Computed values

Task: estimate the DFT-r2SCAN result for the Mn-Fe-Ga compound Mn4Fe2Ga3 (P-3m1, trigonal).
Answer: unit cell volume (Z = 1) 122.5 Å³ and volume per atom 13.61 Å³